Calculated properties

Mg4ZrTiO8 in P-1, triclinic | DFT-PBEsol | hole mass (harmonic mean over directions): 0.899 m_e
K3LuV2O8 in P-3m1 | r2SCAN shifted to the HSE06 gap | refractive index at long wavelengths: 1.84 | electronic permittivity: 3.39 | refractive index at 589 nm: 1.88 | birefringence at long wavelengths: 0.068 | birefringence at 589 nm: 0.071 | Abbe number: 29